{"formula": "ordered GeSe0.75S0.25", "sg": "P-1", "case": "substitutional Zr impurity at the Ge site, 2i Wyckoff site with reduced coordinates (0.24, 0.62, 0.62)", "xc": "HSE", "remark": "further charges may be stable", "zero phonon line (electron capture at charge +2) [eV]": 0.89, "relaxation energy (electron capture at charge +2) [eV]": 0.21, "mean phonon energy (electron capture at charge +2) [meV]": 21, "lower bound on the Huang Rhys factor (electron capture at charge +2)": 10.0, "classical barrier to nonradiative capture (electron capture at charge +2) [eV]": 0.54, "emission peak if radiative (electron capture at charge +2) [eV]": 0.68}
{"formula": "beta-lead(II) oxide", "case": "substitutional Co impurity at the Pb site", "xc": "r²SCAN+rVV10 with HSE06 band edges", "zero phonon line (hole capture at charge 0) [eV]": 1.62, "relaxation energy (hole capture at charge 0) [eV]": 1.01, "mean phonon energy (hole capture at charge 0) [meV]": 48, "lower bound on the Huang Rhys factor (hole capture at charge 0)": 21.0, "classical barrier to nonradiative capture (hole capture at charge 0) [eV]": 0.09, "emission peak if radiative (hole capture at charge 0) [eV]": 0.61}
{"formula": "Ba2InNbO6 (barium indium niobate)", "sg": "Fm-3m", "case": "Nb vacancy defect", "xc": "r²SCAN with HSE06 band edges", "remark": "further charges may be stable", "zero phonon line (electron capture at charge -1) [eV]": 2.84, "classical barrier to nonradiative capture (electron capture at charge -1) [eV]": 0.01}
{"formula": "Ag3BiO3", "sg": "I41", "case": "C on O's site, site 8b at 0.04 0.91 0.66", "xc": "r²SCAN with HSE06 band edges", "zero phonon line (hole capture at charge -2) [eV]": 1.46, "relaxation energy (hole capture at charge -2) [eV]": 0.32, "mean phonon energy (hole capture at charge -2) [meV]": 24, "lower bound on the Huang Rhys factor (hole capture at charge -2)": 13.5, "classical barrier to nonradiative capture (hole capture at charge -2) [eV]": 1.02, "emission peak if radiative (hole capture at charge -2) [eV]": 1.14}
{"formula": "spurrite Ca5Si2O8(CO3)", "case": "Ca vacancy defect, 4e site (0.33, 0.01, 0.13)", "xc": "r²SCAN with HSE06 band edges", "remark": "further charges may be stable", "zero phonon line (electron capture at charge -1) [eV]": 4.60, "relaxation energy (electron capture at charge -1) [eV]": 1.42, "mean phonon energy (electron capture at charge -1) [meV]": 69, "lower bound on the Huang Rhys factor (electron capture at charge -1)": 20.6, "classical barrier to nonradiative capture (electron capture at charge -1) [eV]": 1.79, "emission peak if radiative (electron capture at charge -1) [eV]": 3.19}
{"formula": "Cd2BeO3", "sg": "Cmc2_1", "case": "substitutional Li impurity at the Be site", "xc": "r²SCAN with HSE06 band edges", "zero phonon line (electron capture at charge 0) [eV]": 1.44, "relaxation energy (electron capture at charge 0) [eV]": 0.81, "mean phonon energy (electron capture at charge 0) [meV]": 66, "lower bound on the Huang Rhys factor (electron capture at charge 0)": 12.3, "classical barrier to nonradiative capture (electron capture at charge 0) [eV]": 0.12, "emission peak if radiative (electron capture at charge 0) [eV]": 0.63}
{"formula": "ordered Sn0.25Ge0.75O2", "sg": "Immm", "case": "Ge antisite on the Sn site", "xc": "DD-RSH-CAM", "zero phonon line (electron capture at charge +1) [eV]": 3.62, "relaxation energy (electron capture at charge +1) [eV]": 1.50, "mean phonon energy (electron capture at charge +1) [meV]": 61, "lower bound on the Huang Rhys factor (electron capture at charge +1)": 24.5, "classical barrier to nonradiative capture (electron capture at charge +1) [eV]": 0.75, "emission peak if radiative (electron capture at charge +1) [eV]": 2.12}
{"formula": "C16H10Cl4O6Zn", "sg": "P-1", "case": "substitutional F impurity at the O site, 2i Wyckoff site with reduced coordinates (0.03, 0.97, 0.68)", "xc": "r²SCAN+rVV10 with HSE06 band edges", "remark": "further charges may be stable", "zero phonon line (electron capture at charge +1) [eV]": 2.60, "relaxation energy (electron capture at charge +1) [eV]": 1.20, "mean phonon energy (electron capture at charge +1) [meV]": 77, "emission peak if radiative (electron capture at charge +1) [eV]": 1.40, "emission width at 300 K (electron capture at charge +1) [eV]": 0.75}
{"formula": "Ba2WO5", "sg": "Pnma", "case": "O vacancy defect, site 4a: 0 0 0", "xc": "HSE", "remark": "further charges may be stable", "zero phonon line (hole capture at charge +1) [eV]": 3.78, "relaxation energy (hole capture at charge +1) [eV]": 1.31, "mean phonon energy (hole capture at charge +1) [meV]": 62, "lower bound on the Huang Rhys factor (hole capture at charge +1)": 21.0, "classical barrier to nonradiative capture (hole capture at charge +1) [eV]": 1.17, "emission peak if radiative (hole capture at charge +1) [eV]": 2.47}
{"formula": "SrLaInO4", "sg": "Pca2_1", "case": "substitutional Li impurity at the Sr site", "xc": "r²SCAN with HSE06 band edges", "zero phonon line (electron capture at charge 0) [eV]": 3.38, "relaxation energy (electron capture at charge 0) [eV]": 1.14, "mean phonon energy (electron capture at charge 0) [meV]": 44, "lower bound on the Huang Rhys factor (electron capture at charge 0)": 25.9, "classical barrier to nonradiative capture (electron capture at charge 0) [eV]": 1.10, "emission peak if radiative (electron capture at charge 0) [eV]": 2.24}
{"formula": "Sr5Ti2N6", "sg": "C2/c", "case": "substitutional O impurity at the N site, 8f lattice site located at 0.06, 0.48, 0.38", "xc": "r²SCAN with HSE06 band edges", "remark": "further charges may be stable", "zero phonon line (hole capture at charge 0) [eV]": 2.21, "relaxation energy (hole capture at charge 0) [eV]": 0.48, "mean phonon energy (hole capture at charge 0) [meV]": 65, "lower bound on the Huang Rhys factor (hole capture at charge 0)": 7.4, "classical barrier to nonradiative capture (hole capture at charge 0) [eV]": 1.54, "emission peak if radiative (hole capture at charge 0) [eV]": 1.73}
{"formula": "huntite-type neodymium gallium borate", "case": "B vacancy defect, 9e site (0.44, 0, 0.5)", "xc": "r²SCAN with HSE06 band edges", "zero phonon line (electron capture at charge -1) [eV]": 3.36, "relaxation energy (electron capture at charge -1) [eV]": 3.51, "mean phonon energy (electron capture at charge -1) [meV]": 53, "classical barrier to nonradiative capture (electron capture at charge -1) [eV]": 0.00}
{"formula": "Sc6TeO12", "sg": "R-3", "case": "substitutional C impurity at the O site, 18f lattice site located at 0.03, 0.19, 0.88", "xc": "r²SCAN with HSE06 band edges", "zero phonon line (electron capture at charge +2) [eV]": 2.80, "relaxation energy (electron capture at charge +2) [eV]": 1.31, "mean phonon energy (electron capture at charge +2) [meV]": 95, "lower bound on the Huang Rhys factor (electron capture at charge +2)": 13.9, "emission peak if radiative (electron capture at charge +2) [eV]": 1.49}
{"formula": "Zn2TaN3", "sg": "Cmc2_1", "case": "N vacancy defect, site 8b, x/a = 0.16, y/b = 0.17, z/c = 0.38", "xc": "r²SCAN with HSE06 band edges", "zero phonon line (hole capture at charge 0) [eV]": 2.49, "relaxation energy (hole capture at charge 0) [eV]": 0.41, "mean phonon energy (hole capture at charge 0) [meV]": 61, "lower bound on the Huang Rhys factor (hole capture at charge 0)": 6.8, "classical barrier to nonradiative capture (hole capture at charge 0) [eV]": 2.61, "emission peak if radiative (hole capture at charge 0) [eV]": 2.08}
{"formula": "monoclinic Y2O3", "sg": "C2/m", "case": "O vacancy, site 4i at 0.03 0 0.66", "xc": "r²SCAN with HSE06 band edges", "remark": "further charges may be stable", "zero phonon line (hole capture at charge +1) [eV]": 3.69, "mean phonon energy (hole capture at charge +1) [meV]": 44, "emission peak if radiative (hole capture at charge +1) [eV]": 2.33}
{"formula": "CdZn3Te4", "sg": "P-43m", "case": "F on Te's site", "xc": "r²SCAN+rVV10 with HSE06 band edges", "zero phonon line (electron capture at charge 0) [eV]": 1.24, "relaxation energy (electron capture at charge 0) [eV]": 0.64, "mean phonon energy (electron capture at charge 0) [meV]": 17, "lower bound on the Huang Rhys factor (electron capture at charge 0)": 38.2, "classical barrier to nonradiative capture (electron capture at charge 0) [eV]": 0.14, "emission peak if radiative (electron capture at charge 0) [eV]": 0.60}